Bi2Se [P-3m1] | r2SCAN+rVV10 | stiffness matrix element C<sub>11</sub> 82.3 GPa | stiffness matrix element C<sub>12</sub> 28.2 GPa | stiffness matrix element C<sub>13</sub> 26.0 GPa | stiffness matrix element C<sub>33</sub> 35.6 GPa | stiffness matrix element C<sub>44</sub> 23.0 GPa | stiffness matrix element C<sub>14</sub> -12.5 GPa
TaW2Si6 [C222] | r2SCAN | stiffness matrix element C<sub>11</sub> 424 GPa | stiffness matrix element C<sub>12</sub> 80.0 GPa | stiffness matrix element C<sub>13</sub> 126 GPa | stiffness matrix element C<sub>22</sub> 450 GPa | stiffness matrix element C<sub>23</sub> 116 GPa | stiffness matrix element C<sub>33</sub> 493 GPa
Cr<sub>3</sub>Na<sub>5</sub>F<sub>14</sub> [No. 14] | r2SCAN+U | stiffness matrix element C<sub>46</sub> -0.4 GPa
PtY<sub>2</sub>Se [No. 63] | r2SCAN | stiffness matrix element C<sub>11</sub> 137 GPa | stiffness matrix element C<sub>12</sub> 47.4 GPa | stiffness matrix element C<sub>13</sub> 81.7 GPa | stiffness matrix element C<sub>22</sub> 139 GPa | stiffness matrix element C<sub>23</sub> 80.8 GPa | stiffness matrix element C<sub>33</sub> 114 GPa
AlCu<sub>4</sub>Zr<sub>5</sub> [No. 123] | r2SCAN | stiffness matrix element C<sub>11</sub> 156 GPa | stiffness matrix element C<sub>12</sub> 96.1 GPa | stiffness matrix element C<sub>13</sub> 107 GPa | stiffness matrix element C<sub>33</sub> 151 GPa | stiffness matrix element C<sub>44</sub> 48.4 GPa | stiffness matrix element C<sub>66</sub> 47.9 GPa
SbPO2F6 [P-1] | r2SCAN+rVV10 | stiffness matrix element C<sub>11</sub> 24.7 GPa | stiffness matrix element C<sub>12</sub> 5.9 GPa | stiffness matrix element C<sub>13</sub> 13.8 GPa | stiffness matrix element C<sub>22</sub> 43.7 GPa | stiffness matrix element C<sub>23</sub> 9.3 GPa | stiffness matrix element C<sub>33</sub> 20.7 GPa
AlAg<sub>3</sub>Mg<sub>4</sub> [No. 123] | r2SCAN | stiffness matrix element C<sub>11</sub> 76.9 GPa | stiffness matrix element C<sub>12</sub> 62.7 GPa | stiffness matrix element C<sub>13</sub> 61.2 GPa | stiffness matrix element C<sub>33</sub> 73.6 GPa | stiffness matrix element C<sub>44</sub> 58.3 GPa | stiffness matrix element C<sub>66</sub> 50.0 GPa
MgCu<sub>2</sub>F<sub>6</sub> [No. 58] | r2SCAN | stiffness matrix element C<sub>11</sub> 60.7 GPa | stiffness matrix element C<sub>12</sub> 31.1 GPa | stiffness matrix element C<sub>13</sub> 53.9 GPa | stiffness matrix element C<sub>22</sub> 96.7 GPa | stiffness matrix element C<sub>23</sub> 41.7 GPa | stiffness matrix element C<sub>33</sub> 178 GPa
C<sub>12</sub>H<sub>12</sub>Br<sub>2</sub>N<sub>2</sub>Zn [No. 2] | r2SCAN+rVV10 | stiffness matrix element C<sub>44</sub> 5.9 GPa | stiffness matrix element C<sub>55</sub> 7.3 GPa | stiffness matrix element C<sub>66</sub> 7.5 GPa | stiffness matrix element C<sub>14</sub> 2.8 GPa | stiffness matrix element C<sub>15</sub> -0.1 GPa | stiffness matrix element C<sub>16</sub> 1.8 GPa
magnesium polonide [No. 216] | r2SCAN+rVV10 | stiffness matrix element C<sub>11</sub> 42.2 GPa | stiffness matrix element C<sub>12</sub> 29.0 GPa | stiffness matrix element C<sub>44</sub> 15.8 GPa
Rh<sub>5</sub>Cr [No. 65] | r2SCAN | stiffness matrix element C<sub>11</sub> 387 GPa | stiffness matrix element C<sub>12</sub> 163 GPa | stiffness matrix element C<sub>13</sub> 179 GPa | stiffness matrix element C<sub>22</sub> 381 GPa | stiffness matrix element C<sub>23</sub> 163 GPa | stiffness matrix element C<sub>33</sub> 395 GPa
CuAuZn6 [P-1] | r2SCAN | stiffness matrix element C<sub>24</sub> -4.6 GPa | stiffness matrix element C<sub>25</sub> 3.4 GPa | stiffness matrix element C<sub>26</sub> -5.0 GPa | stiffness matrix element C<sub>34</sub> -3.7 GPa | stiffness matrix element C<sub>35</sub> -1.6 GPa | stiffness matrix element C<sub>36</sub> 5.2 GPa
Sc<sub>6</sub>Ge<sub>2</sub>Se<sub>3</sub>S [No. 12] | r2SCAN | stiffness matrix element C<sub>46</sub> -8.2 GPa
Pb<sub>2</sub>NaIO<sub>6</sub> [No. 14] | r2SCAN | stiffness matrix element C<sub>44</sub> 28.1 GPa | stiffness matrix element C<sub>55</sub> 22.0 GPa | stiffness matrix element C<sub>66</sub> 32.6 GPa | stiffness matrix element C<sub>15</sub> -2.6 GPa | stiffness matrix element C<sub>25</sub> -10.5 GPa | stiffness matrix element C<sub>35</sub> -0.6 GPa
PtNiCo<sub>2</sub> [No. 123] | r2SCAN | stiffness matrix element C<sub>11</sub> 290 GPa | stiffness matrix element C<sub>12</sub> 231 GPa | stiffness matrix element C<sub>13</sub> 159 GPa | stiffness matrix element C<sub>33</sub> 342 GPa | stiffness matrix element C<sub>44</sub> 135 GPa | stiffness matrix element C<sub>66</sub> 178 GPa
LaFeO2(O2) [P-1] | r2SCAN+U | stiffness matrix element C<sub>11</sub> 162 GPa | stiffness matrix element C<sub>12</sub> 85.5 GPa | stiffness matrix element C<sub>13</sub> 86.8 GPa | stiffness matrix element C<sub>22</sub> 183 GPa | stiffness matrix element C<sub>23</sub> 76.4 GPa | stiffness matrix element C<sub>33</sub> 205 GPa